Computed values

MACE-MPA-0 (machine-learned potential) predicts that YLuO3 (space group Pnma) has a volume of the unit cell (Z = 4) of 272.3 Å³.